First-principles data

Sr2PoS (P4/mmm) / PBEsol / unit cell volume (Z = 1) 131.9 Å³ / volume per atom 32.98 Å³
monoclinic KCuUSe4 (P2_1/m, #11) / r2SCAN+rVV10 / unit cell volume (Z = 2) 348.2 Å³
orthorhombic Cd2Zn2STeSe2 (Amm2, #38) / r²SCAN / unit cell volume 420.1 Å³ / number of atoms in the cell 16
cubic SrPdTe (F-43m, #216) / MS1 / unit cell volume 324.6 Å³ / number of atoms in the cell 12
orthorhombic Ni3Au2AgBi2 (Amm2, #38) / r²SCAN / unit cell volume 287.8 Å³ / number of atoms in the cell 16
Ba2ZnAs2 (Ibam) / r2SCAN+rVV10 / unit cell volume (20 atoms) 604.2 Å³
tetragonal FeNi3 (P4/mmm, #123) / PET-OMat-S (machine-learned potential) (remark: not the ground state) / unit cell volume (4 atoms) 44.03 Å³
tetragonal Pt8Ni (I4/mmm, #139) / r²SCAN / unit cell volume (Z = 2) 267.7 Å³
monoclinic Sr3Fe3O8 (C2/m, #12) / r2SCAN+U+rVV10 / unit cell volume (Z = 2) 349.4 Å³
Zn4SeS3 (P-43m) / HSE06 / unit cell volume (8 atoms) 165.8 Å³
tetragonal Ta5Mo2C5 (I4/mmm, #139) / r²SCAN / unit cell volume (24 atoms) 287.5 Å³
hexagonal CaAgBi (P6_3/mmc, #194) / rMS-RPBEl / unit cell volume 168.4 Å³ / number of formula units Z 2 / volume per atom 28.07 Å³
rock-salt silver monofluoride / MS2 / unit cell volume (8 atoms) 118.5 Å³
ZrCuSiAs-type LaZnAsO / r2SCAN+rVV10 / unit cell volume 150.1 Å³ / number of atoms in the cell 8
FrNa2Bi (Pmmn) / PET-MAD-S 1.6 (machine-learned potential) / unit cell volume 331.0 Å³ / number of atoms in the cell 8
Al3Sb2As (Cmcm) / PBEsol / unit cell volume (Z = 4) 514.3 Å³